DFT results

orthorhombic Rh8Y3B8 in C222 / DFT-PBE / unit cell volume: 567.7 Å³ / number of atoms in the cell: 38
monoclinic Ca(HSO4)2·H2O in C2 / r²SCAN+rVV10 / unit cell volume (32 atoms): 342.4 Å³ / volume per atom: 10.70 Å³
orthorhombic PtNb in Pmma / SG4 / unit-cell volume: 63.42 Å³ / number of atoms in the cell: 4
LaY2Ge6 in Imma / DFT-r2SCAN / cell volume (36 atoms): 798.5 Å³